r²SCAN run on Al3FeHf3Ge2 (P-62m) finished: Fe spin moment magnitude (with SOC) = 0.88 μ_B
r²SCAN+U run on YbPuO4 (R-3m) finished: Yb spin moment magnitude (with SOC) = 0.84 μ_B, Pu spin moment magnitude (with SOC) = 2.75 μ_B, O spin moment magnitude (with SOC) = 0.09 μ_B, total spin magnetic moment with spin-orbit coupling = 1.98 μB per formula unit
r²SCAN run on AlIrMnTi (I-4m2) finished: Mn spin moment magnitude (with SOC) = 3.62 μ_B
r²SCAN+U+rVV10 run on NiFr2O2 (I4/mmm) finished: Ni spin moment magnitude (with SOC) = 1.33 μ_B, O spin moment magnitude (with SOC) = 0.27 μ_B
r²SCAN run on Li2CeUS4 (P2/m) finished: Ce spin moment magnitude (with SOC) = 1.04 μ_B, U spin moment magnitude (with SOC) = 2.35 μ_B, total spin magnetic moment with spin-orbit coupling = 3.88 μB per formula unit
r²SCAN+rVV10 run on CeLiSb2 (P4/nmm) finished: Ce spin moment magnitude (with SOC) = 0.81 μ_B, total spin magnetic moment with spin-orbit coupling = 0.74 μB per formula unit
r²SCAN run on WVCu6Se8 (F-43m) finished: V spin moment magnitude (with SOC) = 0.96 μ_B, total spin magnetic moment with spin-orbit coupling = 0.99 μB per formula unit
r²SCAN+U run on MnCoAc2O6 (Fm-3m) finished: Co spin moment magnitude (with SOC) = 2.50 μ_B, Mn spin moment magnitude (with SOC) = 2.78 μ_B, total spin magnetic moment with spin-orbit coupling = 6.00 μB per formula unit
r²SCAN run on Pt3Ni6La2Ca (R-3m) finished: Ni spin moment magnitude (with SOC) = 0.33 μ_B, total spin magnetic moment with spin-orbit coupling = 1.81 μB per formula unit
r²SCAN+rVV10 run on NpCs2Se2Br2 (I4/mmm) finished: Np spin moment magnitude (with SOC) = 2.85 μ_B
r²SCAN run on Co4IrS8 (C2/m) finished: Ir spin moment magnitude (with SOC) = 0.33 μ_B
r²SCAN+rVV10 run on Cs2PuI2Cl2 (I4/mmm) finished: Pu spin moment magnitude (with SOC) = 5.19 μ_B, total spin magnetic moment with spin-orbit coupling = 5.86 μB per formula unit
r²SCAN run on PtRhO4 (I41md) finished: Rh spin moment magnitude (with SOC) = 0.31 μ_B, total spin magnetic moment with spin-orbit coupling = 0.81 μB per formula unit
r²SCAN run on CuIr2Ni (C2/m) finished: Ni spin moment magnitude (with SOC) = 0.77 μ_B, Ir spin moment magnitude (with SOC) = 0.24 μ_B, total spin magnetic moment with spin-orbit coupling = 1.24 μB per formula unit
r²SCAN run on IrNiS4 (P21/c) finished: Ni spin moment magnitude (with SOC) = 1.25 μ_B
r²SCAN run on Pt2NiMo (I4/mmm) finished: Mo spin moment magnitude (with SOC) = 0.28 μ_B, total spin magnetic moment with spin-orbit coupling = 0.32 μB per formula unit
r²SCAN+rVV10 run on PaMnNaSe4 (Imma) finished: Mn spin moment magnitude (with SOC) = 4.34 μ_B
r²SCAN run on RuULiO6 (P-31c) finished: Ru spin moment magnitude (with SOC) = 1.48 μ_B
r²SCAN+rVV10 run on CrFr4Po4 (I-42m) finished: Cr spin moment magnitude (with SOC) = 3.12 μ_B
r²SCAN run on TlPtS2O8 (C2/m) finished: Pt spin moment magnitude (with SOC) = 0.53 μ_B
r²SCAN run on Sn2CoY6 (Imm2) finished: Co spin moment magnitude (with SOC) = 1.36 μ_B, total spin magnetic moment with spin-orbit coupling = 2.12 μB per formula unit
r²SCAN+U run on SnPtMnO6 (P42nm) finished: Mn spin moment magnitude (with SOC) = 2.63 μ_B
r²SCAN run on Ir3Mn (Cmmm) finished: Mn spin moment magnitude (with SOC) = 3.60 μ_B
r²SCAN run on Ca5Cu2Ir2O12 (P1) finished: Cu spin moment magnitude (with SOC) = 0.61 μ_B, Ir spin moment magnitude (with SOC) = 0.69 μ_B